Calculated properties

r2SCAN+rVV10 with HSE06 band edges run on SrMg2Sb2 (0001)/AgBr (111) junction finished: VBM of the film relative to the substrate = 1.58 eV, CBM of the film relative to the substrate = 0.93 eV
r2SCAN+rVV10 with HSE06 band edges run on Pnma ScAlO3(100) on F-43m GaAs(110) finished: VBM of the film relative to the substrate = -3.63 eV, CBM of the film relative to the substrate = 1.60 eV